[DFT-HSE06] YZnAsO [P4/nmm]: formation enthalpy = -2.0 eV atom⁻¹
[DFT-r2SCAN] TiNb2P [Cmcm]: formation enthalpy = -0.8 eV atom⁻¹
[DFT-r2SCAN] Cs2BaP4O12 [I-4]: formation enthalpy = -2.6 eV atom⁻¹
[DFT-PBEsol] Ta4SnC2P [P-6m2]: formation enthalpy = -0.7 eV atom⁻¹
[PET-OMat-S (machine-learned potential)] AgNi2Au2Sn [Imm2]: formation enthalpy = 0.0 eV atom⁻¹
[DFT-r2SCAN] MnFe [P4/mmm]: formation enthalpy = 0.1 eV atom⁻¹
[DFT-HSE06] VRuCoGa [F-43m] (remark: doubtful: it includes the strain energy of another functional's geometry): formation enthalpy = -0.5 eV atom⁻¹
[DFT-PBEsol] Pd2Pt13 [P-1]: formation enthalpy = 0.0 eV atom⁻¹
[OFR2] TaTiNb4Mo6 [Cmmm], 1 + 1 superlattice (remark: doubtful: it includes the strain energy of another functional's geometry): formation enthalpy = -0.1 eV atom⁻¹
[r2SCAN+rVV10] Pb(AsF6)F [P-1]: formation enthalpy = -2.5 eV atom⁻¹
[BEEF-vdW] Si4CGe3 [Amm2]: formation enthalpy = 0.3 eV atom⁻¹
[r2SCAN+D4] In2Al2PAs3 [Pmm2]: formation enthalpy = -0.5 eV atom⁻¹
[r2SCAN+rVV10] Sc2RuRh [Fm-3m]: formation enthalpy = -0.8 eV atom⁻¹
[AM05] PtCo2Cu3 [P-6m2] (remark: doubtful: it includes the strain energy of another functional's geometry): formation enthalpy = 0.1 eV atom⁻¹
[DFT-r2SCAN] PtxPd1−xGe (x = 0.25) [Pnma], random solid solution: formation enthalpy = -0.4 eV atom⁻¹
[PET-OMat-S (machine-learned potential)] MgNi5Al2 [I4/mmm]: formation enthalpy = -0.4 eV atom⁻¹
[HSE06+D3] K3BiTe3 [P213]: formation enthalpy = -0.9 eV atom⁻¹
[DFT-r2SCAN] MnCoGe2 [P21]: formation enthalpy = 0.0 eV atom⁻¹
[DFT-r2SCAN] MgAg3Al2 [P4/mmm]: formation enthalpy = -0.1 eV atom⁻¹
[DFT-HSE06] ZnIn2SiAs4 [I-4]: formation enthalpy = -0.3 eV atom⁻¹
[DFT-r2SCAN] Ti2Ta3B6 [Cmmm]: formation enthalpy = -0.9 eV atom⁻¹
[r2SCAN+rVV10] SnGe6 [R-3]: formation enthalpy = 0.0 eV atom⁻¹
[DFT-r2SCAN] Au5Si3 [C2/m]: formation enthalpy = 0.1 eV atom⁻¹
[DFT-r2SCAN] ScNiAs [P-62m]: formation enthalpy = -1.1 eV atom⁻¹